{"compound": "Ca2Ni3O8", "space_group": "#12", "system": "(100) surface, top layer Ca, then 4 O", "method": "r2SCAN+U", "vertical relaxation of surface calcium (negative towards the centre of the slab) [angstrom]": -0.36}